Computed values

Au3La3Sb4 (#220) by r2SCAN with spin–orbit coupling (remark: The undoped crystal's own electrons and holes change the coefficient by 10 μV/K or more up to 10¹⁸ per cm³ at 600 K and up to 10¹⁹ at 900 K, and the second set's often at heavier doping and lower temperature too. Those values, of which some even have their sign reversed, hang on the gap, and on giving electrons and holes the same relaxation time. r2SCAN usually makes a gap too narrow. HSE06 gives these bands a gap of 0.77 eV) -> intrinsic thermopower at 600 K -368 μV K⁻¹, intrinsic thermopower at 900 K -272 μV K⁻¹
α-rhombohedral boron by r2SCAN with spin–orbit coupling -> intrinsic thermopower at 900 K 444 μV K⁻¹
Be2Si2As3P (#5) by HSE06 with spin–orbit coupling -> undoped Seebeck coefficient along the best-conducting direction at 900 K -11 μV K⁻¹, S (undoped, second-best conducting axis, 900 K) 47 μV K⁻¹, undoped Seebeck coefficient along the third-best conducting direction at 900 K -85 μV K⁻¹
Hg2CdTe2S (Cmc21) by HSE06 with spin–orbit coupling -> Seebeck coefficient along a at zero doping and T = 300 K -663 μV K⁻¹, Seebeck coefficient along a at zero doping and T = 600 K -346 μV K⁻¹, Seebeck coefficient along a at zero doping and T = 900 K -240 μV K⁻¹, undoped b-axis Seebeck coefficient at 300 K -674 μV K⁻¹, undoped b-axis Seebeck coefficient at 600 K -336 μV K⁻¹, undoped b-axis Seebeck coefficient at 900 K -226 μV K⁻¹
alpha-germanium monoselenide by HSE06 with spin–orbit coupling -> Seebeck coefficient along a at zero doping and T = 900 K -560 μV K⁻¹, undoped b-axis Seebeck coefficient at 900 K -142 μV K⁻¹, undoped thermopower at 900 K with ∇T along c -328 μV K⁻¹
Pt2LaB (#180) by r2SCAN with spin–orbit coupling (remark: The undoped crystal's own electrons and holes change the coefficient by 10 μV/K or more up to 10²¹ per cm³ at 300 K, up to 10²¹ at 600 K and up to 10²¹ at 900 K, and the second set's often at heavier doping and lower temperature too. Those values, of which some even have their sign reversed, hang on the overlap, and on giving electrons and holes the same relaxation time. r2SCAN can close a real gap. HSE06 gives these bands no gap) -> intrinsic thermopower at 300 K 0 μV K⁻¹, intrinsic thermopower at 600 K -1 μV K⁻¹, intrinsic thermopower at 900 K -3 μV K⁻¹
ordered HfSe0.5S1.5 (#164) by r2SCAN with spin–orbit coupling (remark: The undoped crystal's own electrons and holes change the coefficient by 10 μV/K or more up to 10¹⁸ per cm³ at 900 K, and the second set's often at heavier doping and lower temperature too. Those values hang on the gap, and on giving electrons and holes the same relaxation time. r2SCAN usually makes a gap too narrow. HSE06 gives these bands a gap of 1.44 eV) -> intrinsic thermopower at 600 K 31 μV K⁻¹, intrinsic thermopower at 900 K 32 μV K⁻¹
GaCuSeS (#9) by r2SCAN with spin–orbit coupling (remark: The undoped crystal's own electrons and holes change the coefficient by 10 μV/K or more up to 10¹⁸ per cm³ at 900 K, and the second set's often at heavier doping and lower temperature too. Those values hang on the gap, and on giving electrons and holes the same relaxation time. r2SCAN usually makes a gap too narrow. HSE06 gives these bands a gap of 1.72 eV) -> intrinsic thermopower at 600 K -522 μV K⁻¹, intrinsic thermopower at 900 K -354 μV K⁻¹
2H-copper indium oxide (#194) by HSE06 with spin–orbit coupling -> Seebeck coefficient along a at zero doping and T = 900 K -539 μV K⁻¹, undoped thermopower at 900 K with ∇T along c -865 μV K⁻¹
SnCdCu2Te2S2 (#42) by r2SCAN with spin–orbit coupling (remark: The undoped crystal's own electrons and holes change the coefficient by 10 μV/K or more up to 10¹⁹ per cm³ at 300 K, up to 10²⁰ at 600 K and up to 10²⁰ at 900 K, and the second set's often at heavier doping and lower temperature too. Those values, of which some even have their sign reversed, hang on the gap, and on giving electrons and holes the same relaxation time. r2SCAN usually makes a gap too narrow. HSE06 gives these bands a gap of 0.53 eV) -> Seebeck coefficient along a at zero doping and T = 300 K 19 μV K⁻¹, Seebeck coefficient along a at zero doping and T = 600 K 47 μV K⁻¹, Seebeck coefficient along a at zero doping and T = 900 K 57 μV K⁻¹, undoped b-axis Seebeck coefficient at 300 K -217 μV K⁻¹, undoped b-axis Seebeck coefficient at 600 K -188 μV K⁻¹, undoped b-axis Seebeck coefficient at 900 K -162 μV K⁻¹
ordered Cd0.2Zn0.8Te (#156) by r2SCAN with spin–orbit coupling -> Seebeck coefficient along a at zero doping and T = 600 K -474 μV K⁻¹, Seebeck coefficient along a at zero doping and T = 900 K -382 μV K⁻¹, undoped thermopower at 600 K with ∇T along c -1076 μV K⁻¹, undoped thermopower at 900 K with ∇T along c -723 μV K⁻¹
SnCdSbAs (#24) by r2SCAN with spin–orbit coupling (remark: The undoped crystal's own electrons and holes change the coefficient by 10 μV/K or more up to 10¹⁹ per cm³ at 300 K, up to 10¹⁹ at 600 K and up to 10²⁰ at 900 K, and the second set's often at heavier doping and lower temperature too. Those values, of which some even have their sign reversed, hang on the gap, and on giving electrons and holes the same relaxation time. r2SCAN usually makes a gap too narrow. HSE06 gives these bands a gap of 0.01 eV) -> undoped thermopower at 300 K with ∇T along c -65 μV K⁻¹, undoped thermopower at 600 K with ∇T along c -72 μV K⁻¹, undoped thermopower at 900 K with ∇T along c -78 μV K⁻¹
RhYTe (#216) by r2SCAN with spin–orbit coupling (remark: The undoped crystal's own electrons and holes change the coefficient by 10 μV/K or more up to 10¹⁹ per cm³ at 900 K, and the second set's often at heavier doping and lower temperature too. Those values hang on the gap, and on giving electrons and holes the same relaxation time. r2SCAN usually makes a gap too narrow. HSE06 gives these bands a gap of 0.79 eV) -> intrinsic thermopower at 300 K 73 μV K⁻¹, intrinsic thermopower at 600 K 89 μV K⁻¹, intrinsic thermopower at 900 K 52 μV K⁻¹
CuYSrSe2S (#63) by r2SCAN with spin–orbit coupling -> Seebeck coefficient along a at zero doping and T = 900 K -384 μV K⁻¹, undoped b-axis Seebeck coefficient at 900 K -273 μV K⁻¹, undoped thermopower at 900 K with ∇T along c -294 μV K⁻¹
NbYN2 (#194) by HSE06 with spin–orbit coupling -> intrinsic thermopower at 300 K 210 μV K⁻¹, intrinsic thermopower at 600 K 82 μV K⁻¹, intrinsic thermopower at 900 K 31 μV K⁻¹
Sr3GeO (#74) by HSE06 with spin–orbit coupling -> undoped thermopower at 300 K with ∇T along c 159 μV K⁻¹, undoped thermopower at 600 K with ∇T along c 28 μV K⁻¹, undoped thermopower at 900 K with ∇T along c 6 μV K⁻¹
TeSe (#1) by r2SCAN with spin–orbit coupling (remark: The undoped crystal's own electrons and holes change the coefficient by 10 μV/K or more up to 10¹⁸ per cm³ at 600 K and up to 10¹⁹ at 900 K, and the second set's often at heavier doping and lower temperature too. Those values hang on the gap, and on giving electrons and holes the same relaxation time. r2SCAN usually makes a gap too narrow. HSE06 gives these bands a gap of 0.86 eV) -> intrinsic thermopower at 300 K -227 μV K⁻¹, intrinsic thermopower at 600 K -17 μV K⁻¹, intrinsic thermopower at 900 K 82 μV K⁻¹
Ba3(PSe4)(PO4) (P-1) by r2SCAN with spin–orbit coupling -> intrinsic thermopower at 900 K -286 μV K⁻¹
PdZn2O4 (#74) by HSE06 with spin–orbit coupling -> intrinsic thermopower at 900 K -427 μV K⁻¹
ordered Hg0.5Zn0.5Te (#8) by HSE06 with spin–orbit coupling -> intrinsic thermopower at 600 K -441 μV K⁻¹, intrinsic thermopower at 900 K -291 μV K⁻¹
WBa2S5 (#107) by HSE06 with spin–orbit coupling -> intrinsic thermopower at 600 K 45 μV K⁻¹, intrinsic thermopower at 900 K 8 μV K⁻¹
CuLa2S4 (#14) by r2SCAN with spin–orbit coupling -> intrinsic thermopower at 900 K 156 μV K⁻¹
HfAu2Te3 (#12) by HSE06 with spin–orbit coupling -> undoped Seebeck coefficient along the best-conducting direction at 600 K -123 μV K⁻¹, undoped Seebeck coefficient along the best-conducting direction at 900 K -65 μV K⁻¹, S (undoped, second-best conducting axis, 600 K) 45 μV K⁻¹, S (undoped, second-best conducting axis, 900 K) -28 μV K⁻¹, undoped Seebeck coefficient along the third-best conducting direction at 600 K -138 μV K⁻¹, undoped Seebeck coefficient along the third-best conducting direction at 900 K -106 μV K⁻¹
Tl2SiSe3 (#2) by r2SCAN with spin–orbit coupling -> intrinsic thermopower at 900 K -120 μV K⁻¹
stannite CdAg2GeSe4 by HSE06 with spin–orbit coupling -> intrinsic thermopower at 600 K -514 μV K⁻¹, intrinsic thermopower at 900 K -340 μV K⁻¹
CuGe2P3 (#9) by r2SCAN with spin–orbit coupling (remark: The undoped crystal's own electrons and holes change the coefficient by 10 μV/K or more up to 10¹⁸ per cm³ at 300 K, up to 10¹⁹ at 600 K and up to 10²⁰ at 900 K, and the second set's often at heavier doping and lower temperature too. Those values, of which some even have their sign reversed, hang on the gap, and on giving electrons and holes the same relaxation time. r2SCAN usually makes a gap too narrow. HSE06 gives these bands a gap of 0.64 eV) -> undoped Seebeck coefficient along the best-conducting direction at 300 K 161 μV K⁻¹, undoped Seebeck coefficient along the best-conducting direction at 600 K 77 μV K⁻¹, undoped Seebeck coefficient along the best-conducting direction at 900 K 34 μV K⁻¹, S (undoped, second-best conducting axis, 300 K) -284 μV K⁻¹, S (undoped, second-best conducting axis, 600 K) -117 μV K⁻¹, S (undoped, second-best conducting axis, 900 K) -64 μV K⁻¹
Ag3CuS2 (I41/a) by r2SCAN with spin–orbit coupling (remark: The undoped crystal's own electrons and holes change the coefficient by 10 μV/K or more up to 10¹⁸ per cm³ at 900 K, and the second set's often at heavier doping and lower temperature too. Those values hang on the gap, and on giving electrons and holes the same relaxation time. r2SCAN usually makes a gap too narrow. HSE06 gives these bands a gap of 1.94 eV) -> intrinsic thermopower at 900 K -532 μV K⁻¹
palladium bromide (PdBr2) (#15) by HSE06 with spin–orbit coupling -> undoped Seebeck coefficient along the best-conducting direction at 900 K -907 μV K⁻¹, S (undoped, second-best conducting axis, 900 K) -762 μV K⁻¹, undoped Seebeck coefficient along the third-best conducting direction at 900 K 560 μV K⁻¹
Sn2CdMgAs4 (#82) by r2SCAN with spin–orbit coupling (remark: The undoped crystal's own electrons and holes change the coefficient by 10 μV/K or more up to 10¹⁸ per cm³ at 600 K and up to 10¹⁹ at 900 K, and the second set's often at heavier doping and lower temperature too. Those values, of which some even have their sign reversed, hang on the gap, and on giving electrons and holes the same relaxation time. r2SCAN usually makes a gap too narrow. HSE06 gives these bands a gap of 0.80 eV) -> Seebeck coefficient along a at zero doping and T = 300 K -672 μV K⁻¹, Seebeck coefficient along a at zero doping and T = 600 K -323 μV K⁻¹, Seebeck coefficient along a at zero doping and T = 900 K -206 μV K⁻¹, undoped thermopower at 300 K with ∇T along c -630 μV K⁻¹, undoped thermopower at 600 K with ∇T along c -312 μV K⁻¹, undoped thermopower at 900 K with ∇T along c -195 μV K⁻¹
MoW3Se6S2 (#156) by HSE06 with spin–orbit coupling -> Seebeck coefficient along a at zero doping and T = 600 K -171 μV K⁻¹, Seebeck coefficient along a at zero doping and T = 900 K -131 μV K⁻¹
Hf2Se3S (P-3m1) by r2SCAN with spin–orbit coupling (remark: The undoped crystal's own electrons and holes change the coefficient by 10 μV/K or more up to 10¹⁹ per cm³ at 900 K, and the second set's often at heavier doping and lower temperature too. Those values hang on the gap, and on giving electrons and holes the same relaxation time. r2SCAN usually makes a gap too narrow. HSE06 gives these bands a gap of 1.05 eV) -> intrinsic thermopower at 600 K 104 μV K⁻¹, intrinsic thermopower at 900 K 54 μV K⁻¹
AgSrP (#194) by r2SCAN with spin–orbit coupling (remark: The undoped crystal's own electrons and holes change the coefficient by 10 μV/K or more up to 10¹⁸ per cm³ at 600 K and up to 10¹⁹ at 900 K, and the second set's often at heavier doping and lower temperature too. Those values hang on the gap, and on giving electrons and holes the same relaxation time. r2SCAN usually makes a gap too narrow. HSE06 gives these bands a gap of 0.89 eV) -> Seebeck coefficient along a at zero doping and T = 300 K 467 μV K⁻¹, Seebeck coefficient along a at zero doping and T = 600 K 266 μV K⁻¹, Seebeck coefficient along a at zero doping and T = 900 K 185 μV K⁻¹